{"formula": "Ba2SiTe2Se2", "sg": "P21/m", "xc": "r2SCAN+rVV10", "square root of the per-axis mean-square displacement (MSD) of Ba at 298 K [angstrom]": 0.125, "square root of the per-axis mean-square displacement (MSD) of Si at 298 K [angstrom]": 0.110, "square root of the per-axis mean-square displacement (MSD) of Te at 298 K [angstrom]": 0.131, "square root of the per-axis mean-square displacement (MSD) of Se at 298 K [angstrom]": 0.119}
{"formula": "Ca3SF3", "sg": "R-3, rhombohedral", "xc": "r2SCAN", "square root of the per-axis mean-square displacement (MSD) of Ca at 298 K [angstrom]": 0.090, "square root of the per-axis mean-square displacement (MSD) of S at 298 K [angstrom]": 0.086, "square root of the per-axis mean-square displacement (MSD) of F at 298 K [angstrom]": 0.104}
{"formula": "CuAuF5", "sg": "C2/c", "xc": "r2SCAN+rVV10", "square root of the per-axis mean-square displacement (MSD) of Cu at 298 K [angstrom]": 0.123, "square root of the per-axis mean-square displacement (MSD) of Au at 298 K [angstrom]": 0.119, "square root of the per-axis mean-square displacement (MSD) of F at 298 K [angstrom]": 0.147}
{"formula": "MgSbF5", "sg": "P21/c, monoclinic", "xc": "r2SCAN", "square root of the per-axis mean-square displacement (MSD) of Mg at 298 K [angstrom]": 0.091, "square root of the per-axis mean-square displacement (MSD) of Sb at 298 K [angstrom]": 0.088, "square root of the per-axis mean-square displacement (MSD) of F at 298 K [angstrom]": 0.128}
{"formula": "barium diselenite (BaSe2O5)", "sg": "P21/c, monoclinic", "xc": "r2SCAN", "square root of the per-axis mean-square displacement (MSD) of Ba at 298 K [angstrom]": 0.105, "square root of the per-axis mean-square displacement (MSD) of Se at 298 K [angstrom]": 0.102, "square root of the per-axis mean-square displacement (MSD) of O at 298 K [angstrom]": 0.131}
{"formula": "rubidium cadmium bromide (RbCdBr3)", "sg": "Pnma, orthorhombic", "xc": "r2SCAN+rVV10", "square root of the per-axis mean-square displacement (MSD) of Rb at 298 K [angstrom]": 0.160, "square root of the per-axis mean-square displacement (MSD) of Cd at 298 K [angstrom]": 0.146, "square root of the per-axis mean-square displacement (MSD) of Br at 298 K [angstrom]": 0.144}
{"formula": "orthorhombic CsPbBr3", "sg": "Pnma", "xc": "r2SCAN+rVV10", "square root of the per-axis mean-square displacement (MSD) of Cs at 298 K [angstrom]": 0.163, "square root of the per-axis mean-square displacement (MSD) of Pb at 298 K [angstrom]": 0.149, "square root of the per-axis mean-square displacement (MSD) of Br at 298 K [angstrom]": 0.162}
{"formula": "spinel magnesium scandium selenide", "xc": "r2SCAN", "square root of the per-axis mean-square displacement (MSD) of Mg at 298 K [angstrom]": 0.108, "square root of the per-axis mean-square displacement (MSD) of Sc at 298 K [angstrom]": 0.103, "square root of the per-axis mean-square displacement (MSD) of Se at 298 K [angstrom]": 0.099}